Calculated properties

r2SCAN gives RbCuMoS4 [I-4] a unit cell volume (Z = 2) of 361.1 Å³. PET-MAD-S 1.6+D3(BJ) (machine-learned potential) gives vanadia [P-1] a unit cell volume of 90.29 Å³, a number of formula units Z of 1 and a volume per atom of 12.90 Å³.